First-principles data

We ran DFT (r2SCAN) on the (110) surface of VY3O6 (Ibca, orthorhombic) (remark: may be polar) and found that its surface energy σ is 1.23 J/m^2.
When the (0001) surface of Pb8InRb5 (R-3m, rhombohedral) (top layer half a layer of Rb, then Pb) is calculated with DFT (r2SCAN), the surface energy σ is 0.15 J/m^2.
We ran DFT (r2SCAN) on the (01-2) surface of Zr3Lu4O12 (P-1, triclinic) and found that its surface energy σ is 1.07 J/m^2.
We ran DFT (r2SCAN) on the (11-2) surface of double perovskite InSr2SbO6 and found that its surface energy σ is 1.37 J/m^2.
When the (311) surface of D03 GaFe3 is calculated with DFT (r2SCAN), the surface energy σ is 1.92 J/m^2.
We ran DFT (r2SCAN) on the (30-31) surface of SrZn5 (P6/mmm) and found that its surface energy σ is 0.94 J/m^2.
We ran hybrid DFT (HSE06) on the (10-10) surface of NiAs-type CoS (P63/mmc) (14.3 Å film) (remark: doubtful: it includes the strain energy of another functional's geometry) and found that its surface energy σ is 0.61 J/m^2.
We ran DFT (r2SCAN) on the (21-30) surface of U3TiGe5 (P63/mcm) and found that its surface energy σ is 1.39 J/m^2.
We ran r²SCAN+rVV10 on the (10-10) surface of Mo3GaTe3 (P6_3/m, hexagonal) and found that its surface energy σ is 0.23 J/m^2.
When the (1-10) surface of (B3P4H16)(BF4) (P1) is calculated with r²SCAN+rVV10 (remark: perhaps lowered by a distortion), the surface energy σ is 0.20 J/m^2.
When the (10-11) surface of SnTi2O6 (P-31m, trigonal) is calculated with DFT (r2SCAN), the surface energy σ is 0.95 J/m^2.
When the (110) surface of Sn5O6 (P2_1/c, monoclinic) is calculated with r²SCAN+rVV10, the surface energy σ is 0.70 J/m^2.